First-principles data

Formula  Space group  Theory  Remark  m_e* [mₑ]  experiment
SiO2 (silicon(IV) oxide)  P213  DFT-r2SCAN  -  0.56  SiO2 (amorphous): electron mass = 0.5 m_e (film, tunnelling effective mass, thermally grown thin oxide, Fowler-Nordheim tunnelling)
C10H8Br2N2Pb  C2/c  r2SCAN+rVV10  -  2.30  -
MgP4 (magnesium tetraphosphide)  P21/c  DFT-r2SCAN  -  0.50  -
Ba2LaPaAs4  P2/m  r2SCAN+rVV10  -  0.42  -
Al3As2Sb  P3m1  DFT-PBEsol  doubtful  0.10  -
C14H8N2O2  P21/c  r2SCAN+rVV10  -  5.00  -
Ba5(AsO4)3S  P21/m  DFT-r2SCAN  -  6.60  -
Na2In2GeS6  Cc  r2SCAN+rVV10  -  0.52  -
KCaPS4  P21/m  r2SCAN+rVV10  -  0.89  -
NaAlSe2  I-42d  DFT-HSE06  -  0.23  -
BaAlInSe2Te2  Ama2  vdW-DF3-opt1  -  0.38  -
Fr2SbIBr4  I4mm  DFT-HSE06  doubtful  1.68  -